Computed values

* Ti$_4$Ir$_2$Pt$_3$ (space group No. 12): r²SCAN DOS at the Fermi level (SOC included) 0.65 per eV per atom, E$_{coh}$ (SOC) 6.11 eV atom⁻¹
* WMoNi$_2$P$_4$ (space group No. 187): r²SCAN DOS at the Fermi level (SOC included) 0.25 per eV per atom